Calculated properties

Task: estimate the r²SCAN+rVV10 result for tetragonal SbTe₃ [P4/mmm].
Answer: average Bader volume per Sb atom 29.3 Å³ and average Bader volume per Te atom 32.0 Å³

Task: estimate the DFT-r2SCAN result for monoclinic strontium orthogermanate [P2₁/m].
Answer: average Bader volume per Sr atom 17.1 Å³, average Bader volume per Ge atom 7.8 Å³ and average Bader volume per O atom 17.0 Å³

Task: estimate the r²SCAN+rVV10 result for orthorhombic HgKOCl [Pmma].
Answer: average Bader volume per K atom 21.1 Å³, average Bader volume per Hg atom 24.3 Å³, average Bader volume per O atom 15.8 Å³ and average Bader volume per Cl atom 35.5 Å³

Task: estimate the r²SCAN+U result for triclinic CrIn₂MnO₆ [P1].
Answer: average Bader volume per Mn atom 8.1 Å³, average Bader volume per In atom 11.9 Å³, average Bader volume per Cr atom 7.8 Å³ and average Bader volume per O atom 12.1 Å³

Q: What does DFT-r2SCAN give for Rb3LiHg2F9 [P-3m1]?
A: The average Bader volume per Rb atom is 24.4 Å³, the average Bader volume per Li atom is 3.1 Å³, the average Bader volume per Hg atom is 16.0 Å³ and the average Bader volume per F atom is 14.9 Å³.

Task: estimate the DFT-r2SCAN result for Y4Zn3Sn [R-3m].
Answer: average Bader volume per Y atom 17.8 Å³, average Bader volume per Zn atom 26.9 Å³ and average Bader volume per Sn atom 37.4 Å³

Task: estimate the DFT-r2SCAN result for tetragonal Ga₄Zn₃PdLa₂ [P4̄m2].
Answer: average Bader volume per La atom 22.7 Å³, average Bader volume per Pd atom 21.7 Å³, average Bader volume per Zn atom 17.3 Å³ and average Bader volume per Ga atom 19.0 Å³

Task: estimate the DFT-r2SCAN result for rhombohedral Ag₂NiCoLa₆ [R3̄].
Answer: average Bader volume per La atom 28.2 Å³, average Bader volume per Co atom 22.9 Å³, average Bader volume per Ni atom 24.3 Å³ and average Bader volume per Ag atom 40.5 Å³

Q: What does DFT-r2SCAN give for orthorhombic Al₃GaV₁₂ [Pmmm]?
A: The average Bader volume per V atom is 13.2 Å³, the average Bader volume per Ga atom is 17.9 Å³ and the average Bader volume per Al atom is 15.1 Å³.

Q: What does DFT-r2SCAN give for MgVNi6 [P4/mmm]?
A: The average Bader volume per Mg atom is 4.8 Å³, the average Bader volume per V atom is 9.0 Å³ and the average Bader volume per Ni atom is 12.7 Å³.

Q: What does DFT-r2SCAN give for tetragonal Pd₄Ba₂Ge₃As [P4̄m2]?
A: The average Bader volume per Ba atom is 24.4 Å³, the average Bader volume per Pd atom is 21.1 Å³, the average Bader volume per Ge atom is 19.3 Å³ and the average Bader volume per As atom is 20.8 Å³.

Q: What does DFT-r2SCAN give for tetragonal Ru₃Ti₅ [P4/mmm]?
A: The average Bader volume per Ti atom is 11.3 Å³ and the average Bader volume per Ru atom is 20.9 Å³.